{"compound": "YPtSn2", "space_group": "P4/nmm", "method": "r2SCAN", "R(450 nm) [%]": 49, "R(550 nm) [%]": 53, "R(633 nm) [%]": 53, "R(650 nm) [%]": 53}
{"compound": "tetragonal Nb2VB2", "space_group": "P4/mbm", "method": "r2SCAN", "R(450 nm) [%]": 50, "R(550 nm) [%]": 53, "R(633 nm) [%]": 56, "R(650 nm) [%]": 55}
{"compound": "Ba3In4Sn2", "space_group": "C2/m", "method": "r2SCAN", "R(450 nm) [%]": 46, "R(550 nm) [%]": 45, "R(633 nm) [%]": 47, "R(650 nm) [%]": 47}
{"compound": "InHf4S8", "space_group": "R-3m", "method": "r2SCAN+rVV10", "R(450 nm) [%]": 34, "R(550 nm) [%]": 25, "R(633 nm) [%]": 23, "R(650 nm) [%]": 23}
{"compound": "monoclinic Y2Ru2Zn3", "space_group": "C2/m", "method": "r2SCAN", "R(450 nm) [%]": 54, "R(550 nm) [%]": 52, "R(633 nm) [%]": 54, "R(650 nm) [%]": 54}
{"compound": "Mg3Pd2Zn", "space_group": "P4/mmm", "method": "r2SCAN", "R(450 nm) [%]": 73, "R(550 nm) [%]": 73, "R(633 nm) [%]": 73, "R(650 nm) [%]": 75}
{"compound": "orthorhombic Ag3SF6", "space_group": "Cmc21", "method": "r2SCAN+rVV10", "R(450 nm) [%]": 21, "R(550 nm) [%]": 17, "R(633 nm) [%]": 14, "R(650 nm) [%]": 13}
{"compound": "tetragonal Sr2Pd4SnSi3", "space_group": "P-4m2", "method": "r2SCAN", "R(450 nm) [%]": 53, "R(550 nm) [%]": 67, "R(633 nm) [%]": 69, "R(650 nm) [%]": 70}
{"compound": "tetragonal Zr2TiZnC", "space_group": "P4/mmm", "method": "r2SCAN", "R(450 nm) [%]": 51, "R(550 nm) [%]": 49, "R(633 nm) [%]": 49, "R(650 nm) [%]": 50}
{"compound": "trigonal YAcCu2Ge2", "space_group": "P-3m1", "method": "r2SCAN", "R(450 nm) [%]": 38, "R(550 nm) [%]": 46, "R(633 nm) [%]": 54, "R(650 nm) [%]": 54}
{"compound": "monoclinic La6Pt2In", "space_group": "C2/m", "method": "r2SCAN", "R(450 nm) [%]": 55, "R(550 nm) [%]": 61, "R(633 nm) [%]": 61, "R(650 nm) [%]": 61}
{"compound": "tetragonal CuSbAs2", "space_group": "I-42d", "method": "r2SCAN+rVV10", "R(450 nm) [%]": 46, "R(550 nm) [%]": 45, "R(633 nm) [%]": 46, "R(650 nm) [%]": 46}
{"compound": "HoB12", "space_group": "Fm-3m", "method": "r2SCAN", "R(450 nm) [%]": 37, "R(550 nm) [%]": 33, "R(633 nm) [%]": 28, "R(650 nm) [%]": 26}
{"compound": "Mg2NbPd8", "space_group": "C2/m", "method": "r2SCAN", "R(450 nm) [%]": 64, "R(550 nm) [%]": 65, "R(633 nm) [%]": 62, "R(650 nm) [%]": 62}
{"compound": "Hf2Ir3Al", "space_group": "P63/mmc", "method": "r2SCAN", "R(450 nm) [%]": 52, "R(550 nm) [%]": 52, "R(633 nm) [%]": 58, "R(650 nm) [%]": 58}
{"compound": "tetragonal ytterbium(II) fluoride", "space_group": "P42/mnm", "method": "r2SCAN", "R(450 nm) [%]": 7, "R(550 nm) [%]": 10, "R(633 nm) [%]": 5, "R(650 nm) [%]": 5}